DFT results

compound; symmetry; theory; result
KMgCuSe2; P2/c; GGA-PBEsol; "conventional cell volume 255.1 Å³; number of atoms in the cell 10"
CsRbH2Te2; Pm; GGA-PBEsol; "volume of the conventional unit cell 213.1 Å³; number of atoms in the cell 6"
HfSnS3Se; Pm; HSE06+D3(BJ); "cell volume 135.0 Å³; number of formula units Z 1"
Zr5NbC2As2; Amm2; GGA-PBEsol; "unit cell volume 328.2 Å³; number of atoms in the cell 20"
Sr2CuZn; Amm2; r²SCAN; "unit-cell volume 239.3 Å³; number of formula units Z 2"
NaN3; R-3m; SevenNet-l3i5+D3(BJ) (machine-learned potential); "unit cell volume (hexagonal axes, 12 atoms) 173.7 Å³; volume per atom 14.47 Å³"
In2SnO4; C2/c; r2SCAN+rVV10; "unit cell volume 845.0 Å³; number of formula units Z 8; volume per atom 15.09 Å³"
K2NaLiSe2; P-4m2; GGA-PBEsol; conventional cell volume (6 atoms) 157.6 Å³
Cd2Zn2S3Se; Pm; PET-OMAD-S+D3(BJ) (machine-learned potential); "unit cell volume 175.7 Å³; number of formula units Z 1"
HfGeP; P4/nmm; r²SCAN; "unit-cell volume 104.9 Å³; number of formula units Z 2; volume per atom 17.49 Å³"
Pu4AsP3; Pm-3m; GGA-PBEsol; "volume of the unit cell 178.0 Å³; number of atoms in the cell 8; volume per atom 22.25 Å³"
PtPdIn2; C2/m; GGA-PBE; unit cell volume (8 atoms) 150.2 Å³
ZnSe; -; GGA-PBEsol; "volume of the unit cell 178.8 Å³; number of atoms in the cell 8"
Hf3Ir2Sn3; P-62m; r²SCAN; "unit cell volume 158.5 Å³; number of atoms in the cell 8"
KAu3S2; P-3m1; HSEsol; "unit cell volume 161.3 Å³; number of atoms in the cell 6; volume per atom 26.88 Å³"
Fe2CuAl2; I4/mmm; r²SCAN; unit cell volume (Z = 2) 125.7 Å³
AuAg; P-3m1; r2SCAN+SOC; cell volume V (4 atoms) 69.34 Å³
Zn2(OH)4·3H2O; C2; r²SCAN; unit cell volume (38 atoms) 305.1 Å³
Y4SnN3; P6_3/mmc; r²SCAN; "conventional cell volume 282.4 Å³; number of atoms in the cell 16"
Sn5S2Se3; I4/mmm; vdW-DF2; "unit cell volume (20 atoms) 595.9 Å³; volume per atom 29.79 Å³"
Ge2Sb4SeTe7; Pm; DFT-LDA; "conventional cell volume (14 atoms) 413.0 Å³; volume per atom 29.50 Å³"
TlSrBr3; R3c; GGA-PBEsol; "cell volume (hexagonal axes, 30 atoms) 1131 Å³; volume per atom 37.69 Å³"
HfTiSi2O8; P3; MACE-MPA-0 (machine-learned potential); "cell volume V 247.3 Å³; number of atoms in the cell 12"
ZnSbAsO6; P-31c; r²SCAN; "cell volume V 193.7 Å³; number of formula units Z 2"
CsRh2S2; I4/mmm; GGA-PBE; "volume of the conventional unit cell 232.0 Å³; number of atoms in the cell 10"
NbVW; P-3m1; GGA-PBEsol; cell volume V (Z = 2) 92.04 Å³
Ti5Mo4Ni; P4/mmm; HSE; "conventional cell volume 151.4 Å³; number of atoms in the cell 10"
BiMg3Al5Te9; P1; r2SCAN+rVV10; "conventional cell volume (Z = 1) 581.0 Å³; volume per atom 32.28 Å³"
FeNi; Pm-3m; GGA-PBEsol; conventional cell volume (2 atoms) 22.33 Å³
Ta2Co; I4/mcm; MACE-MPA-0 (machine-learned potential); "unit-cell volume 187.5 Å³; number of atoms in the cell 12; volume per atom 15.62 Å³"
Bi2CrInO6; R3; GGA-PBEsol; volume of the unit cell (hexagonal axes, Z = 3) 389.1 Å³
Ni2ZrIn; Pmma; r²SCAN; "cell volume V 129.5 Å³; number of formula units Z 2"